First-principles data

Calculations on LaMn2CmO6 (No. 26) with r2SCAN+U shifted to the HSE06 gap yield a calculated absorption onset relative to the band gap of 0.99 eV, an energy at which direct absorption first reaches 10 per micrometre of 2.76 eV, a direct absorption coefficient at 589 nm of 0.064 per μm and an ideal solar conversion efficiency of a 0.5 micron thick PV cell without phonon-assisted absorption of 8.3 %. Calculations on AsSr (No. 187) with r2SCAN+rVV10 shifted to the HSE06 gap yield a calculated absorption onset relative to the band gap of 1.48 eV, an energy at which direct absorption first reaches 10 per micrometre of 2.22 eV, a direct absorption coefficient at 589 nm of 2.0 per μm and an ideal solar conversion efficiency of a 0.5 micron thick PV cell without phonon-assisted absorption of 4.7 %. With r2SCAN+U+rVV10 shifted to the HSE06 gap, we obtain for Br6CuNi2 (No. 2) a calculated absorption onset relative to the band gap of 0.13 eV, an energy at which direct absorption first reaches 10 per micrometre of 2.50 eV, a direct absorption coefficient at 589 nm of 3.2 per μm and an ideal solar conversion efficiency of a 0.5 micron thick PV cell without phonon-assisted absorption of 19.8 %. With r2SCAN+rVV10 shifted to the HSE06 gap, we obtain for K4NpS5 (No. 87) a calculated absorption onset relative to the band gap of 0.27 eV, an energy at which direct absorption first reaches 10 per micrometre of 2.02 eV and an ideal solar conversion efficiency of a 0.5 micron thick PV cell without phonon-assisted absorption of 23.7 %. Calculations on CaO10S6Sb10 (No. 15) with r2SCAN shifted to the HSE06 gap yield a calculated absorption onset relative to the band gap of 0.05 eV, an energy at which direct absorption first reaches 10 per micrometre of 3.16 eV, a direct absorption coefficient at 589 nm of 0.00 per μm and an ideal solar conversion efficiency of a 0.5 micron thick PV cell without phonon-assisted absorption of 11.0 %. Calculations on NbN (I41md) with r2SCAN shifted to the HSE06 gap yield a calculated absorption onset relative to the band gap of 0.36 eV, an energy at which direct absorption first reaches 10 per micrometre of 1.59 eV, a direct absorption coefficient at 589 nm of 40 per μm and an ideal solar conversion efficiency of a 0.5 micron thick PV cell without phonon-assisted absorption of 19.8 %. Calculations on InGaUCl6 (P-31c) with r2SCAN+U shifted to the HSE06 gap yield a calculated absorption onset relative to the band gap of 0.53 eV, an energy at which direct absorption first reaches 10 per micrometre of 3.58 eV, a direct absorption coefficient at 589 nm of 0.00 per μm and an ideal solar conversion efficiency of a 0.5 micron thick PV cell without phonon-assisted absorption of 5.3 %. Calculations on C18H17FO4 (P-1) with r2SCAN+rVV10 shifted to the HSE06 gap yield a calculated absorption onset relative to the band gap of 0.02 eV, an energy at which direct absorption first reaches 10 per micrometre of 2.60 eV, a direct absorption coefficient at 589 nm of 0.00 per μm and an ideal solar conversion efficiency of a 0.5 micron thick PV cell without phonon-assisted absorption of 10.4 %. Calculations on CuSe2Y (No. 10) with r2SCAN shifted to the HSE06 gap yield a calculated absorption onset relative to the band gap of 0.42 eV, an energy at which direct absorption first reaches 10 per micrometre of 2.60 eV, a direct absorption coefficient at 589 nm of 2.6 per μm and an ideal solar conversion efficiency of a 0.5 micron thick PV cell without phonon-assisted absorption of 16.7 %. With r2SCAN+rVV10 shifted to the HSE06 gap, we obtain for CdORaSe (No. 186) a calculated absorption onset relative to the band gap of 0.02 eV, an energy at which direct absorption first reaches 10 per micrometre of 3.22 eV, a direct absorption coefficient at 589 nm of 0.00 per μm and an ideal solar conversion efficiency of a 0.5 micron thick PV cell without phonon-assisted absorption of 13.0 %. Calculations on Ag3O4Sb (No. 91) with r2SCAN shifted to the HSE06 gap yield a calculated absorption onset relative to the band gap of 0.51 eV, an energy at which direct absorption first reaches 10 per micrometre of 2.75 eV, a direct absorption coefficient at 589 nm of 4.7 per μm and an ideal solar conversion efficiency of a 0.5 micron thick PV cell without phonon-assisted absorption of 18.3 %. With r2SCAN+rVV10 shifted to the HSE06 gap, we obtain for K3Np2PuTe6 (No. 12) a calculated absorption onset relative to the band gap of 0.39 eV, an energy at which direct absorption first reaches 10 per micrometre of 1.89 eV, a direct absorption coefficient at 589 nm of 21 per μm and an ideal solar conversion efficiency of a 0.5 micron thick PV cell without phonon-assisted absorption of 19.2 %. Calculations on Cl2FInV (No. 123) with r2SCAN+U shifted to the HSE06 gap yield a calculated absorption onset relative to the band gap of 0.68 eV, an energy at which direct absorption first reaches 10 per micrometre of 3.96 eV, a direct absorption coefficient at 589 nm of 0.00 per μm and an ideal solar conversion efficiency of a 0.5 micron thick PV cell without phonon-assisted absorption of 4.0 %. Calculations on InS2Tl-III with r2SCAN shifted to the HSE06 gap yield a calculated absorption onset relative to the band gap of 1.07 eV, an energy at which direct absorption first reaches 10 per micrometre of 2.73 eV, a direct absorption coefficient at 589 nm of 1.4 per μm and an ideal solar conversion efficiency of a 0.5 micron thick PV cell without phonon-assisted absorption of 7.6 %. With r2SCAN+rVV10 shifted to the HSE06 gap, we obtain for Sn5O6 (P21/c) a calculated absorption onset relative to the band gap of 0.25 eV, an energy at which direct absorption first reaches 10 per micrometre of 3.07 eV, a direct absorption coefficient at 589 nm of 0.00 per μm and an ideal solar conversion efficiency of a 0.5 micron thick PV cell without phonon-assisted absorption of 13.0 %. Calculations on ErCuS2 (Pnma) with r2SCAN shifted to the HSE06 gap (remark: 4f levels left out) yield a calculated absorption onset relative to the band gap of 0.32 eV, an energy at which direct absorption first reaches 10 per micrometre of 3.36 eV, a direct absorption coefficient at 589 nm of 0.00 per μm and an ideal solar conversion efficiency of a 0.5 micron thick PV cell without phonon-assisted absorption of 4.5 %. Calculations on Cs2Gd2TeS3 (P3m1) with r2SCAN+rVV10 shifted to the HSE06 gap yield a calculated absorption onset relative to the band gap of 0.73 eV, an energy at which direct absorption first reaches 10 per micrometre of 2.74 eV, a direct absorption coefficient at 589 nm of 0.25 per μm and an ideal solar conversion efficiency of a 0.5 micron thick PV cell without phonon-assisted absorption of 12.8 %. With r2SCAN shifted to the HSE06 gap, we obtain for CaS4Tm2 (No. 62) (remark: 4f levels left out) a calculated absorption onset relative to the band gap of 0.83 eV, an energy at which direct absorption first reaches 10 per micrometre of 3.96 eV, a direct absorption coefficient at 589 nm of 0.00 per μm and an ideal solar conversion efficiency of a 0.5 micron thick PV cell without phonon-assisted absorption of 2.9 %. Calculations on HfNa3Se8Y3 (No. 166) with r2SCAN+rVV10 shifted to the HSE06 gap yield a calculated absorption onset relative to the band gap of 0.32 eV, an energy at which direct absorption first reaches 10 per micrometre of 3.35 eV, a direct absorption coefficient at 589 nm of 0.00 per μm and an ideal solar conversion efficiency of a 0.5 micron thick PV cell without phonon-assisted absorption of 9.6 %. With r2SCAN shifted to the HSE06 gap, we obtain for N2S3Tm4 (No. 12) (remark: 4f levels left out) a calculated absorption onset relative to the band gap of 0.96 eV, an energy at which direct absorption first reaches 10 per micrometre of 3.66 eV, a direct absorption coefficient at 589 nm of 0.00 per μm and an ideal solar conversion efficiency of a 0.5 micron thick PV cell without phonon-assisted absorption of 3.9 %. Calculations on AlMoO6V (No. 102) with r2SCAN+U shifted to the HSE06 gap yield a calculated absorption onset relative to the band gap of 0.07 eV, an energy at which direct absorption first reaches 10 per micrometre of 2.95 eV, a direct absorption coefficient at 589 nm of 2.7 per μm and an ideal solar conversion efficiency of a 0.5 micron thick PV cell without phonon-assisted absorption of 24.0 %. With r2SCAN+rVV10 shifted to the HSE06 gap, we obtain for I5In4Na (No. 87) a calculated absorption onset relative to the band gap of 0.02 eV, an energy at which direct absorption first reaches 10 per micrometre of 2.66 eV, a direct absorption coefficient at 589 nm of 0.63 per μm and an ideal solar conversion efficiency of a 0.5 micron thick PV cell without phonon-assisted absorption of 19.7 %. Calculations on inverse spinel Co2O4Ti (No. 74) with r2SCAN+U shifted to the HSE06 gap yield a calculated absorption onset relative to the band gap of 0.83 eV, an energy at which direct absorption first reaches 10 per micrometre of 3.45 eV, a direct absorption coefficient at 589 nm of 0.00 per μm and an ideal solar conversion efficiency of a 0.5 micron thick PV cell without phonon-assisted absorption of 3.8 %. Calculations on Rb2Se2SiTe (No. 12) with r2SCAN+rVV10 shifted to the HSE06 gap yield a calculated absorption onset relative to the band gap of 0.64 eV, an energy at which direct absorption first reaches 10 per micrometre of 3.79 eV, a direct absorption coefficient at 589 nm of 0.00 per μm and an ideal solar conversion efficiency of a 0.5 micron thick PV cell without phonon-assisted absorption of 3.9 %.